PET-OMAD-S (machine-learned potential) gives HfRuSi (space group Pnma, no. 62) a cell volume V (Z = 4) of 185.6 Å³ and a volume per atom of 15.47 Å³.
OFR2 predicts that Sr2CaRuO6 (space group Fm-3m, no. 225) (remark: not the ground state) has a unit cell volume (40 atoms) of 546.5 Å³.
PBEsol predicts that sodium niobate (space group Pm, no. 6) has a cell volume V of 61.80 Å³, a number of atoms in the cell of 5 and a volume per atom of 12.36 Å³.
r2SCAN gives IrCuB (space group Fdd2, no. 43) a volume of the conventional unit cell of 561.1 Å³ and a number of atoms in the cell of 48.
r2SCAN+rVV10 predicts that Mg3Si4O10(O2) (space group P-1, no. 2) has a volume of the conventional unit cell (19 atoms) of 225.7 Å³ and a volume per atom of 11.88 Å³.
r2SCAN predicts that ZrRhCu2 (space group I4/mmm, no. 139) has a unit cell volume of 115.5 Å³, a number of formula units Z of 2 and a volume per atom of 14.44 Å³.
r2SCAN gives PrMn2As3O12 (space group P2, no. 3) a unit cell volume of 204.7 Å³ and a number of formula units Z of 1.
PBEsol predicts that Hf5Cr (space group Cmmm) has a unit cell volume (Z = 2) of 236.8 Å³ and a volume per atom of 19.73 Å³.
PBE+D3 gives β-sodium ferrite a unit-cell volume of 215.4 Å³ and a number of formula units Z of 4.
PBE predicts that TaV4 (space group C2/m, no. 12) has a conventional cell volume (Z = 2) of 145.8 Å³ and a volume per atom of 14.58 Å³.
r2SCAN+rVV10 predicts that Y6Tl3O2 (space group I4/mmm, no. 139) has a unit cell volume of 530.4 Å³, a number of atoms in the cell of 22 and a volume per atom of 24.11 Å³.
PBE predicts that double perovskite LiLa2ReO6 has a volume of the unit cell (Z = 2) of 256.0 Å³.